First-principles data

Formula; Symmetry; Functional; Remark; Result
Ni2V4O9; P-1; HSE06 hybrid DFT; -; unit cell volume (Z = 2) 296.1 Å³
CaCuGe; P63/mmc; r2SCAN meta-GGA; -; unit cell volume (Z = 2) 123.4 Å³
SnZnO2; R3m; DFT (PBEsol); -; "unit cell volume (hexagonal axes) 178.0 Å³; number of atoms in the cell 12; volume per atom 14.83 Å³"
cubic barium zirconium oxide; Pm-3m; MACE-MPA-0+D3(BJ) (machine-learned potential); -; "unit cell volume (5 atoms) 75.86 Å³; volume per atom 15.17 Å³"
Zn2ZrO4; Fd-3m; vdW-DF3-opt2; -; "unit cell volume 663.1 Å³; number of formula units Z 8"
AgNp2I8; C2/m; r2SCAN+rVV10; -; unit cell volume (22 atoms) 821.5 Å³
Ba3TiO5; I4/mcm; r2SCAN+rVV10; -; "unit cell volume 625.0 Å³; number of formula units Z 4"
ZrPt6Al; P4/mmm; rMS-RPBEl; -; "unit cell volume 122.3 Å³; number of formula units Z 1"
SiC (carborundum); Pnma; r2SCAN meta-GGA; -; unit cell volume (24 atoms) 254.4 Å³
InB3Sb4; Pm; PET-MAD-S 1.6 (machine-learned potential); -; "unit cell volume 173.0 Å³; number of atoms in the cell 8"
LuY2Pt; Pna21; r2SCAN meta-GGA; -; "unit cell volume 433.6 Å³; number of formula units Z 4"
LiFeP2O7 (lithium iron(III) diphosphate); P21; DFT (PBE); not the ground state; "unit cell volume (Z = 2) 270.5 Å³; volume per atom 12.30 Å³"